Computed values

Compound & Space group & Theory & Result \\
\hline
HgCaBaCl$_6$ & P$\bar{3}$1c & r²SCAN+rVV10 & distance to the convex hull 65 meV atom⁻¹; cohesive energy (E$_{coh}$) 3.61 eV atom⁻¹; density 3.58 g/cc; formation energy E$_f$ calculated with spin–orbit coupling (SOC) -2.158 eV atom⁻¹ \\
CuSnS$_2$O$_8$ & P$\bar{1}$ & r²SCAN & band gap pressure coefficient -62.6 meV/GPa; computed band gap volume deformation potential 3.39 eV; computed change in the smallest direct energy gap per unit volumetric strain 3.24 eV; logarithmic volume derivative of the magnetic moment 0.08; modulus of hydrostatic compression 54.1 GPa \\